DFT results

monoclinic Sr$_4$Ga(CN$_2$)N$_3$ (P2$_1$/c); r2SCAN + SOC; magnitude of the valence-band spin splitting: 0.00 meV; valence-band linear Rashba/Dresselhaus spin-splitting coefficient: 0.00 eV Å; spin-orbit-induced spin splitting in the conduction band: 0.00 meV; spin-splitting strength α in the conduction band: 0.00 eV Å
triclinic C$_2$H$_{18}$N$_{18}$ (P-1); r2SCAN + SOC; magnitude of the valence-band spin splitting: 0.00 meV; valence-band linear Rashba/Dresselhaus spin-splitting coefficient: 0.00 eV Å; spin-orbit-induced spin splitting in the conduction band: 0.00 meV; spin-splitting strength α in the conduction band: 0.00 eV Å
Cs2I6Pd (I4/mmm, tetragonal); r2SCAN + SOC; magnitude of the valence-band spin splitting: 0.00 meV; valence-band linear Rashba/Dresselhaus spin-splitting coefficient: 0.00 eV Å; spin-orbit-induced spin splitting in the conduction band: 0.00 meV; spin-splitting strength α in the conduction band: 0.00 eV Å
triclinic C$_{14}$H$_{16}$N$_8$O$_4$Pt (P-1); r2SCAN + SOC; magnitude of the valence-band spin splitting: 0.00 meV; valence-band linear Rashba/Dresselhaus spin-splitting coefficient: 0.00 eV Å; spin-orbit-induced spin splitting in the conduction band: 0.00 meV; spin-splitting strength α in the conduction band: 0.00 eV Å